We ran r²SCAN on La2O7ScTa (Imma) and found that its E_hull is 0.0 meV atom⁻¹, its E_coh is 7.28 eV/atom, its density ρ is 6.73 g/cc and its DFT+SOC formation energy is -3.665 eV/atom. When Ba2Cu2O6Pt (Cm) is calculated with r2SCAN+U, the E_hull is 121 meV atom⁻¹, the density ρ is 7.26 g/cc and the DFT+SOC formation energy is -1.578 eV/atom. We ran r²SCAN on GaO2PS2 (C2) and found that its E_hull is 77 meV atom⁻¹, its E_coh is 4.32 eV/atom and its density ρ is 2.88 g/cc. We ran r²SCAN on O6Ra2TeZn (Fm-3m) and found that its E_hull is 0.0 meV atom⁻¹, its E_coh is 4.47 eV/atom, its density ρ is 8.67 g/cc and its DFT+SOC formation energy is -2.092 eV/atom. When NaFeCmWO6 (P21) is calculated with r2SCAN+U, the E_hull is 0.0 meV atom⁻¹, the density ρ is 8.37 g/cc and the total magnetic moment is 0.00 μB per formula unit. When BiCs4Pm3S8 (R-3m) is calculated with r2SCAN+rVV10 (remark: 4f levels left out), the E_hull is 0.0 meV atom⁻¹, the density ρ is 4.90 g/cc and the DFT+SOC formation energy is -1.823 eV/atom. We ran r2SCAN+U on CrLaO6Ta (P-31c) and found that its E_hull is 64 meV atom⁻¹, its density ρ is 6.52 g/cc and its DFT+SOC formation energy is -3.040 eV/atom. When Cl8InPuTl2 (P2/m) is calculated with r2SCAN+rVV10, the E_hull is 91 meV atom⁻¹, the E_coh is 3.46 eV/atom, the density ρ is 4.72 g/cc and the DFT+SOC formation energy is -1.625 eV/atom. We ran r2SCAN+rVV10 on CaIn2Te4 (Cccm) and found that its E_hull is 33 meV atom⁻¹, its E_coh is 3.32 eV/atom, its density ρ is 5.46 g/cc and its DFT+SOC formation energy is -0.811 eV/atom. When Cr2Se6Tl2U (C2/m) is calculated with r2SCAN+rVV10, the E_hull is 29 meV atom⁻¹, the E_coh is 4.05 eV/atom, the density ρ is 6.97 g/cc and the DFT+SOC formation energy is -0.899 eV/atom. When K4Y3SbSe8 (R-3m) is calculated with r2SCAN+rVV10, the E_hull is 5 meV atom⁻¹, the E_coh is 4.31 eV/atom, the density ρ is 4.27 g/cc and the DFT+SOC formation energy is -1.740 eV/atom. When Ba3Fe2O5Br2 (I213) is calculated with r2SCAN+U, the E_hull is 0.0 meV atom⁻¹ and the density ρ is 4.93 g/cc. We ran r2SCAN+U+rVV10 on Cl6K2LiMo (R-3m) and found that its E_hull is 14 meV atom⁻¹ and its density ρ is 2.67 g/cc. When Cl8Li2SnU (P-1) is calculated with r2SCAN+U, the E_hull is 36 meV atom⁻¹ and the density ρ is 3.19 g/cc. We ran r2SCAN+rVV10 on Cs2GeS4 (C2/m) and found that its E_hull is 0.0 meV atom⁻¹, its E_coh is 3.57 eV/atom and its density ρ is 3.49 g/cc. Experimentally, Cs2GeS4 (monoclinic) has a density of 3.45 g/cm³ (calculated from lattice parameters, X-ray). We ran r2SCAN+U on AgBa2O6Pu (C2/m) and found that its E_hull is 0.0 meV atom⁻¹ and its density ρ is 7.50 g/cc. We ran r2SCAN+rVV10 on RbLiAc2S4 (Cmcm) and found that its E_hull is 26 meV atom⁻¹, its E_coh is 4.96 eV/atom, its density ρ is 4.78 g/cc and its DFT+SOC formation energy is -2.149 eV/atom. When C6N6PtZn (Fm-3m) is calculated with r²SCAN, the E_hull is 391 meV atom⁻¹, the E_coh is 5.53 eV/atom, the density ρ is 2.34 g/cc and the DFT+SOC formation energy is 0.291 eV/atom. We ran r2SCAN+U on CsF4NbNiO2 (C2) and found that its E_hull is 2 meV atom⁻¹ and its density ρ is 4.50 g/cc. When K2O6Rb3Re (C2/m) is calculated with r²SCAN, the E_hull is 0.0 meV atom⁻¹, the E_coh is 4.18 eV/atom, the density ρ is 4.82 g/cc and the DFT+SOC formation energy is -1.800 eV/atom. When Cl6MnTi (P-31m) is calculated with r2SCAN+U+rVV10, the E_hull is 62 meV atom⁻¹ and the density ρ is 2.61 g/cc. We ran r²SCAN on Cd2K3O6Pu (C2/m) and found that its E_hull is 4 meV atom⁻¹, its E_coh is 4.06 eV/atom, its density ρ is 6.12 g/cc and its DFT+SOC formation energy is -2.003 eV/atom. When LiBa5GaN3F5 (Pnma) is calculated with r²SCAN, the E_hull is 0.0 meV atom⁻¹, the E_coh is 4.68 eV/atom and the density ρ is 5.59 g/cc. Experimentally, LiBa5GaN3F5 (orthorhombic) has a density of 5.531 g/cm³ (single crystal, calculated from X-ray cell). We ran r2SCAN+rVV10 on BaAg2SiSe2S2 (C2) and found that its E_hull is 12 meV atom⁻¹, its E_coh is 4.11 eV/atom and its density ρ is 5.18 g/cc.